DFT results

RbNa2Nb3O9 in P6mm / r2SCAN+rVV10 / conventional cell volume (15 atoms) 211.6 Å³
rock-salt HfB in Fm-3m / r2SCAN meta-GGA / cell volume 112.3 Å³ / number of atoms in the cell 8
K4NaLiB2P4 in Cm / SevenNet-l3i5 (machine-learned potential) / cell volume V (24 atoms) 636.2 Å³
RbSrBi in P4/nmm / r2SCAN meta-GGA / unit cell volume 288.7 Å³ / number of formula units Z 2